Crystal; Symmetry; Method; Result
tetragonal ordered AgInI0.5Cl0.5Br; P4mm; PET-OMat-S (machine-learned potential); "unit cell volume (8 atoms) 301.8 Å³; volume per atom 37.73 Å³"
In3SnSe4; Pm-3m; DFT-r2SCAN; "unit cell volume 205.7 Å³; number of atoms in the cell 8"
Pr3GaO6; Cmc21; DFT-r2SCAN; unit cell volume (40 atoms) 612.8 Å³
ZB gallium arsenide; -; r²SCANh; "unit cell volume 180.9 Å³; number of atoms in the cell 8"
BaSO4; I41/amd; PET-OMAD-S (machine-learned potential); "unit cell volume 384.0 Å³; number of atoms in the cell 24; volume per atom 16.00 Å³"
rhombohedral AgBr6CrNa2; R3; r²SCAN+U+rVV10; "unit cell volume (hexagonal axes, Z = 3) 790.5 Å³; volume per atom 26.35 Å³"
monoclinic Hf2ReS4Se4Ta; C2/m; HSE06+D3(BJ); unit cell volume (Z = 2) 477.8 Å³
monoclinic H2N2Th; P21/m; r²SCAN+rVV10; "unit cell volume 111.7 Å³; number of formula units Z 2"
trigonal sodium aluminum molybdate; P-3m1; DFT-r2SCAN; unit cell volume (Z = 1) 166.8 Å³
tetragonal Ag2LiSbSe4; I-4; DFT-r2SCAN; "unit cell volume 426.8 Å³; number of formula units Z 2; volume per atom 26.67 Å³"
triclinic Ti2O3(HF)(OH)F·2H2O; P-1; r²SCAN+rVV10; unit cell volume (Z = 2) 294.7 Å³
monoclinic BaF8Pd2; C2/m; DFT-r2SCAN; "unit cell volume 346.9 Å³; number of atoms in the cell 22; volume per atom 15.77 Å³"
rhombohedral S12Sc6Te; R-3; SOGGA; "unit cell volume (hexagonal axes) 1141 Å³; number of atoms in the cell 57"
tetragonal cadmium diarsenide; I4122; DFT-PBEsol; "unit cell volume 296.0 Å³; number of atoms in the cell 12; volume per atom 24.67 Å³"
tetragonal germanium disulfide; I-42d; DFT-r2SCAN; "unit cell volume 290.1 Å³; number of atoms in the cell 12; volume per atom 24.18 Å³"
trigonal Al2As3Ga4P3; P3m1; DFT-r2SCAN; "unit cell volume (Z = 1) 258.6 Å³; volume per atom 21.55 Å³"
A15 Mo3Pt; -; PET-OMat-S (machine-learned potential); unit cell volume (Z = 2) 125.3 Å³
tetragonal CsF5Tl4; I-4; DFT-r2SCAN; "unit cell volume (20 atoms) 464.0 Å³; volume per atom 23.20 Å³"
tetragonal Ba4O15PbSn5; P4/mmm; DFT-r2SCAN; unit cell volume (25 atoms) 350.8 Å³
monoclinic O8Pb2Tc3; P2/m; DFT-HSE06; "unit cell volume (Z = 1) 159.8 Å³; volume per atom 12.29 Å³"
trigonal AgBiCuPd; P3m1; DFT-PBEsol; "unit cell volume (Z = 1) 73.56 Å³; volume per atom 18.39 Å³"
monoclinic ordered MgYRh2Sn0.5Si1.5; Cm; DFT-r2SCAN; "unit cell volume 422.6 Å³; number of atoms in the cell 24"
rhombohedral ClH2Lu; R-3m; HSE06+D3(BJ); "unit cell volume (hexagonal axes, 24 atoms) 312.5 Å³; volume per atom 13.02 Å³"
tetragonal Pt4Ta; I4/m; SevenNet-l3i5 (machine-learned potential); "unit cell volume 158.9 Å³; number of atoms in the cell 10"
orthorhombic molybdenum disilicide; Pnma; DFT-PBEsol; unit cell volume (12 atoms) 167.3 Å³
orthorhombic O8Sb2ScTl; Imm2; r²SCAN+rVV10; "unit cell volume (Z = 2) 295.4 Å³; volume per atom 12.31 Å³"
orthorhombic Cu3In; Pmmn; DFT-HSE06; "unit cell volume 114.2 Å³; number of formula units Z 2"
Ca2Pd2Ag; Immm; DFT-PBEsol; "unit cell volume 212.5 Å³; number of formula units Z 2; volume per atom 21.25 Å³"
cubic Pd4PtZr; F-43m; DFT (LDA); "unit cell volume 371.9 Å³; number of formula units Z 4"
orthorhombic FeSi2Ta; Immm; DFT-r2SCAN; unit cell volume (Z = 12) 620.6 Å³
luzonite-type In0.25Ga0.75As; -; r²SCAN+rVV10; "unit cell volume 190.8 Å³; number of atoms in the cell 8"
monoclinic Al9Fe3Y; C2/m; DFT-r2SCAN; "unit cell volume 391.3 Å³; number of formula units Z 2"